DFT results

[DFT-r2SCAN] intermetallic Ca3Sc7Pt9 (space group R3m, #160): conventional cell volume (hexagonal axes) = 1110 Å³, number of atoms in the cell = 57, volume per atom = 19.47 Å³
[CHGNet 0.3.0 (machine-learned potential)] nickel copper oxide (NiCu3O6) (space group Cmmm, #65): unit cell volume = 200.0 Å³, number of formula units Z = 2